First-principles data

According to HSE06, the (010) face of InGaAlSb3 in Imm2 (terminated by InGaAlSb3 over InGaAlSb3, from the bulk band edges) has a surface ionization potential of 4.89 eV. At the HSE06 level, a 2D form of Ge4SeSTe2 (remark: doubtful) shows an ionization potential of 4.34 eV.